At the r2SCAN level, Sn2Te3S (space group No. 166) shows a unit cell volume (hexagonal axes) of 1137 Å³ and a number of formula units Z of 6. According to PBEsol, CaLaGaSi (space group Amm2) has a unit cell volume (Z = 2) of 200.4 Å³ and a volume per atom of 25.05 Å³. According to r2SCAN, the Ho-Hg-Pb compound Ho2Hg3Pb3 (space group No. 47) has a unit cell volume (8 atoms) of 203.8 Å³. At the SevenNet-0 (machine-learned potential) level, the Ti-Mo-Co-Ni compound Ti2Mo2Co5Ni (space group No. 123) shows a unit cell volume (Z = 1) of 126.4 Å³. According to r2SCAN, TmPdZn (space group P-62m) has a unit cell volume (Z = 3) of 168.5 Å³. At the r2SCAN level, the La-Rh-Ag compound La6RhAg5 (space group No. 65) shows a unit cell volume of 643.4 Å³ and a number of atoms in the cell of 24. According to r²SCAN+D4, LaIF2 (space group No. 166) has a unit cell volume (hexagonal axes, Z = 6) of 538.3 Å³ and a volume per atom of 22.43 Å³. According to r²SCAN+D3(BJ)-ATM, the Au-Ag-In compound Au4Ag5In (space group No. 12) has a unit cell volume (Z = 2) of 351.0 Å³. According to PBEsol, HgCdSeTe (space group No. 160) has a unit cell volume (hexagonal axes, 12 atoms) of 376.8 Å³. At the HSE06 level, BaPdSnSi2 (space group I4mm) shows a unit cell volume (Z = 2) of 222.8 Å³. According to r²SCAN+rVV10, niobium selenide (Nb5Se8) (space group No. 12) has a unit cell volume of 540.5 Å³ and a number of atoms in the cell of 26. At the r2SCAN level, Sc2Se2Te (space group No. 71) shows a unit cell volume (10 atoms) of 270.5 Å³.